Simulation summary

1. C1 Cu1 Sc3 (R-3c): r2SCAN+rVV10 formation energy per atom -0.4 eV atom⁻¹